Calculated properties

According to MACE-MPA-0 (machine-learned potential), MgNiO2 (space group P4/mmm) has a volume of the unit cell (Z = 1) of 38.57 Å³.
According to DFT-r2SCAN, In6Ga5 (space group C2/m) has a volume of the unit cell (22 atoms) of 510.6 Å³ and a volume per atom of 23.21 Å³.